First-principles data

Calculations on C15 HfNi2 in Fd-3m, no. 227 with DFT-r2SCAN yield a unit cell volume of 321.8 Å³ and a number of formula units Z of 8. With r²SCAN+rVV10, we obtain for Cs2NaInI4 in P2/m, no. 10 a unit cell volume (Z = 1) of 368.2 Å³ and a volume per atom of 46.02 Å³. With DFT-r2SCAN, we obtain for TaCr8 in I4/mmm, no. 139 a cell volume of 216.2 Å³, a number of atoms in the cell of 18 and a volume per atom of 12.01 Å³. Calculations on Sn3GeO8 in C222, no. 21 with SG4 yield a cell volume of 310.1 Å³, a number of atoms in the cell of 24 and a volume per atom of 12.92 Å³. Calculations on AsOI in P-1, no. 2 with DFT (LDA) yield a cell volume (6 atoms) of 136.4 Å³ and a volume per atom of 22.73 Å³. Calculations on GaBP2 in P3m1, no. 156 with DFT-PBE yield a unit-cell volume of 64.10 Å³ and a number of atoms in the cell of 4. With revPBE+D3, we obtain for LiEuPSe4 in Ama2, no. 40 a unit cell volume of 659.7 Å³ and a number of atoms in the cell of 28. With DFT-PBEsol, we obtain for Ba3NiS4 in R-3c, no. 167 a cell volume V (hexagonal axes) of 1309 Å³, a number of formula units Z of 6 and a volume per atom of 27.27 Å³. With DFT-HSE06, we obtain for In3Al2GaAs3Sb3 in P31m a unit-cell volume (12 atoms) of 343.7 Å³. Calculations on InZrTe in P4/nmm, no. 129 with r²SCAN+rVV10 yield a unit cell volume (6 atoms) of 144.0 Å³. With MACE-MPA-0 (machine-learned potential), we obtain for TaNb3As2N2 in Cm, no. 8 (remark: doubtful: it relaxed to a cell whose proportions differ from the given one's by over 8%) a cell volume V of 230.1 Å³ and a number of atoms in the cell of 16. Calculations on Pb3Ge2Sn in P3m1, no. 156 with r²SCAN+SOC (remark: doubtful: it relaxed to a cell whose proportions differ from the given one's by over 8%) yield a cell volume V (Z = 2) of 408.6 Å³ and a volume per atom of 34.05 Å³. With rev-vdW-DF2, we obtain for TiSe2 in R-3c a conventional cell volume (hexagonal axes, 126 atoms) of 2856 Å³. With r²SCAN+rVV10, we obtain for CdPaCl6 in R-3, no. 148 a volume of the unit cell (hexagonal axes, Z = 3) of 652.1 Å³. With DFT-r2SCAN, we obtain for SrAcAlTiO6 in F-43m a volume of the conventional unit cell (Z = 4) of 466.4 Å³ and a volume per atom of 11.66 Å³. With rigid-ion Morse (force field), we obtain for SnSi2O6 in C2, no. 5 a conventional cell volume of 266.8 Å³ and a number of formula units Z of 2.